{"compound": "Hf1 P2 S6", "space_group": "Fdd2", "system": "n-type carriers", "method": "HSE06+SOC", "Seebeck coefficient at 900 K and a carrier concentration of 1e+18 cm⁻³ [μV/K]": -737, "Seebeck coefficient at 900 K and a carrier concentration of 1e+19 cm⁻³ [μV/K]": -539, "Seebeck coefficient at 900 K and a carrier concentration of 1e+20 cm⁻³ [μV/K]": -340, "Seebeck coefficient at 900 K and a carrier concentration of 1e+21 cm⁻³ [μV/K]": -142}
{"compound": "CsYP2S7", "space_group": "P21/c", "method": "r²SCAN+rVV10", "V_zz(Cs) [×10²¹ V/m²]": 3.59, "η of the EFG at Cs": 0.79, "Cs quadrupolar coupling magnitude [MHz]": 0.298, "highest NQR transition frequency for Cs [MHz]": 0.060, "V_zz(Y) [×10²¹ V/m²]": -4.47, "η of the EFG at Y": 0.33}
{"compound": "Be1 Te2 Zn1", "space_group": "I-42d", "system": "(110) surface plane, 6.2 Å slab", "method": "HSE", "theoretical energy band gap [eV]": 2.2}
{"compound": "Fe1 Si1", "space_group": "P6/mmm", "system": "lattice fixed to that of FeGe", "method": "LDA", "magnetization M [μ_B/atom]": 0.6, "experimental value": "unstrained Fe1 Si1 (phase not stated): saturation moment per atom 0.1 μB (5 K, disordered alloy, per Fe atom, magnetisation measurements)"}
{"compound": "O9 P2 Ti2", "space_group": "P-1", "system": "vanadium on the Ti site, 2i position, fractional coordinates 0.14, 0.38, 0.31", "method": "r²SCAN with HSE06 band edges", "emission linewidth at 300 K for hole capture by the 0 charge state [eV]": 0.81}
{"compound": "Ba3 In2 O5 Te1", "space_group": "P4/mmm", "system": "valence-band holes", "method": "r²SCAN+SOC", "remark": "The undoped crystal's own electrons and holes change the coefficient by 10 μV/K or more up to 10¹⁹ per cm³ at 300 K, up to 10²⁰ at 600 K and up to 10²⁰ at 900 K, and the second set's often at heavier doping and lower temperature too. Those values, of which some even have their sign reversed, hang on the gap, and on giving electrons and holes the same relaxation time. r2SCAN usually makes a gap too narrow. HSE06 gives these bands a gap of 0.42 eV", "(S²σ/τ)_max at T = 300 K [×10¹⁰ W/(m K² s)]": 11, "(S²σ/τ)_max at T = 600 K [×10¹⁰ W/(m K² s)]": 24, "(S²σ/τ)_max at T = 900 K [×10¹⁰ W/(m K² s)]": 35}
{"compound": "rhombohedral PdCoO2(01-15) on rhombohedral MgCN2(11-20)", "method": "r²SCAN+rVV10 with HSE06 band edges", "remark": "this method failed a lab check: a barrier's change between two metals on one substrate", "electron injection barrier [eV]": 2.58, "hole injection barrier [eV]": 2.45}
{"compound": "B1 Ta1 W1", "space_group": "Cmcm", "method": "r²SCAN", "G-modulus [GPa]": 194, "E-modulus [GPa]": 481}
{"compound": "Rb2MnI6", "space_group": "Fm-3m", "method": "SevenNet-l3i5 (machine-learned potential)", "isotropic aggregate V_P [km/s]": 1.556, "shear sound speed (polycrystalline) [km/s]": 0.703, "Debye temperature from elastic constants [K]": 68.45}
{"compound": "Fe1 Pd1 Rh6", "space_group": "P4/mmm", "method": "r²SCAN", "plasma frequency [eV]": 4.80, "root-mean-square Fermi velocity [×10⁵ m/s]": 3.02, "product of electrical resistivity ρ and carrier mean free path λ [×10⁻¹⁶ Ω m²]": 7.39, "lowest plasma frequency ω_p [eV]": 3.77, "maximum plasma frequency [eV]": 5.23, "best-axis ρλ [×10⁻¹⁶ Ω m²]": 6.42}
{"compound": "Hf1 Ni2 S4", "space_group": "I4_1/a", "method": "r²SCAN", "G-modulus [GPa]": 48, "E-modulus [GPa]": 127}
{"compound": "Ca1 Mn4 O8", "space_group": "P-1", "method": "r²SCAN+U", "V_zz(Ca) [×10²¹ V/m²]": -4.88, "η of the EFG at Ca": 0.30, "Ca quadrupolar coupling magnitude [MHz]": 4.81, "highest NQR transition frequency for Ca [MHz]": 1.02}